First-principles data

rhombohedral In4NSb3 in #160, at 4.5 GPa
functional: GAM
electronic density of states near the Fermi level (within about 0.2 eV): 0.178 states/eV per atom

IrPt, (001) film, about 8 Å thick
functional: PBEsol
electronic density of states near the Fermi level (within about 0.2 eV): 1.260 states/eV per atom

tetragonal Zn4Ni2Y(001) slab in #136, 6.0 Å film
functional: PBEsol
electronic density of states near the Fermi level (within about 0.2 eV): 0.504 states/eV per atom

tetragonal Al2ZnZr in #123, at 1.5 GPa
functional: r2SCAN
electronic density of states near the Fermi level (within about 0.2 eV): 0.228 states/eV per atom
mean magnitude of the group velocity on the Fermi surface: 8.857 10⁵ m/s

orthorhombic AuIrCa in #74
functional: BLYP
electronic density of states near the Fermi level (within about 0.2 eV): 0.800 states/eV per atom

PtCd3 in P4/mmm, on the lattice of PtAu3
functional: r2SCAN
electronic density of states near the Fermi level (within about 0.2 eV): 0.303 states/eV per atom

trigonal In2CuNi2 in #164, +3% biaxial strain in the (0001) plane
functional: PBEsol
electronic density of states near the Fermi level (within about 0.2 eV): 0.580 states/eV per atom
E_strain: 17.57 meV atom⁻¹
average in-plane normal stress (+ tensile, − compressive): 5.955 GPa

tetragonal CrTi2N3 in #139, -1.5% biaxial strain in the (001) plane
functional: PBEsol
electronic density of states near the Fermi level (within about 0.2 eV): 0.344 states/eV per atom
electron spin polarization in an energy window around E_F: -15.16 %
max. atomic spin moment m_s: 1.965 μ_B
E_strain: 9.455 meV atom⁻¹
average in-plane normal stress (+ tensile, − compressive): -11.21 GPa

Ag2Pt3, thin film exposing the (0001) face, about 12 Å thick, with Cu for the outermost Pt
functional: HSE12s
electronic density of states near the Fermi level (within about 0.2 eV): 0.279 states/eV per atom

hexagonal PbFe3Ge2 in #187, on the lattice of Fe3Sn2Pb
functional: LDA
electronic density of states near the Fermi level (within about 0.2 eV): 0.722 states/eV per atom
electron spin polarization in an energy window around E_F: -25.89 %
max. atomic spin moment m_s: 2.429 μ_B

YNiAuZn in R3m, +2.25% biaxial strain in the (0001) plane
functional: LDA
electronic density of states near the Fermi level (within about 0.2 eV): 0.554 states/eV per atom
mean magnitude of the group velocity on the Fermi surface: 5.374 10⁵ m/s
E_strain: 9.112 meV atom⁻¹
average in-plane normal stress (+ tensile, − compressive): 3.785 GPa

Na2ZnSnSTe3 in Cm
functional: optB88-vdW
electronic density of states near the Fermi level (within about 0.2 eV): 0.089 states/eV per atom